ScTe2Y2 [No. 127] / HSE12s / density of states within about 0.2 eV of the Fermi level 0.685 states/eV per atom
AuClO3Se [No. 2] / r2SCAN+rVV10 / elastic constant (C24) 13.7 GPa / elastic constant (C25) 5.1 GPa / elastic constant (C26) 6.0 GPa / elastic constant (C34) 7.9 GPa / elastic constant (C35) 4.4 GPa / elastic constant (C36) -0.1 GPa
La2Zr2O7 [Fd-3m], -1% biaxial strain in the (001) plane / CHGNet 0.3.0 (machine-learned potential) / energy relative to the unstrained cell 2.087 meV/atom / mean in-plane stress, positive in tension -2.320 GPa
GeHf2 [No. 140], 300 K / r²SCAN / frequency below which heat is carried (50%) 70 cm-1 / frequency below which heat is carried (90%) 129 cm-1